- SrHOI (space group P63mc), (11-20) surface, 6.3 Å film: PBEsol surface ionization potential (IP) 5.8 eV
- Li8TiO6 (0001) (space group #148): r2SCAN surface ionization potential (IP) 3.9 eV
- tin(II) oxide carbodiimide (Sn2O(CN2)) (space group #56), (100) surface, outermost layer a half-occupied layer of N, subsurface a half-occupied layer of C, Sn, a half-occupied layer of N and O, from the bulk band edges: r2SCAN surface ionization potential (IP) 5.2 eV
- SrAgVO4 (010) (space group #11), outermost layer O, subsurface SrAgVO2, from the bulk band edges: HSE06 surface ionization potential (IP) 7.3 eV
- SnZnSe2, ultrathin sheet, biaxial in-plane strain ε = +2.4%: LDA (remark: doubtful) ionization potential (IP) 5.7 eV
- Ba2LuSbO6 (space group Fm-3m), (100) surface, ending in O over 2 Ba, from the bulk band edges: r2SCAN surface ionization potential (IP) 4.3 eV
- Ga2NP (110) (space group #26), 15.2 Å thick layer: r2SCAN surface ionization potential (IP) 5.4 eV
- BaUTiO6 (011) (space group #14), outermost layer Ba, subsurface O, O and TiO, from the bulk band edges: r2SCAN surface ionization potential (IP) 5.6 eV